Q: What does DFT (r2SCAN) give for LiZnP3O9 (space group P212121)?
A: The mean electron mass is 0.52 electron masses.

Task: estimate the r2SCAN+rVV10 result for CaPb2SnBr8 (space group P2/m, No. 10).
Answer: mean electron mass 0.78 electron masses